When Ca3Au3Al (space group C2/m) is calculated with DFT (r2SCAN), the real permittivity ε′ at 633 nm is -9.6 and the imaginary part of the dielectric function at 633 nm is 10.

We ran DFT (r2SCAN) on YPt3Zn2 (space group No. 194) and found that its real permittivity ε′ at 633 nm is -7.5 and its imaginary part of the dielectric function at 633 nm is 11.

We ran DFT (r2SCAN) on YSc5Se6 (space group No. 12) and found that its real permittivity ε′ at 633 nm is -3.9 and its imaginary part of the dielectric function at 633 nm is 2.5.

When LaMgIn4O8 (space group R3m) is calculated with DFT (r2SCAN), the real permittivity ε′ at 633 nm is 1.5 and the imaginary part of the dielectric function at 633 nm is 0.92.

We ran DFT (r2SCAN) on Ca6GaSn2 (space group P-62m) and found that its real permittivity ε′ at 633 nm is -4.5 and its imaginary part of the dielectric function at 633 nm is 22.

When ScHf5Rh6 (space group No. 65) is calculated with DFT (r2SCAN), the real permittivity ε′ at 633 nm is -3.9 and the imaginary part of the dielectric function at 633 nm is 8.0.

When Zr4Ir2In5 (space group No. 10) is calculated with DFT (r2SCAN), the real permittivity ε′ at 633 nm is 1.4 and the imaginary part of the dielectric function at 633 nm is 23.

When Pd3Au2Zn4 (space group No. 12) is calculated with DFT (r2SCAN), the real permittivity ε′ at 633 nm is -12 and the imaginary part of the dielectric function at 633 nm is 8.2.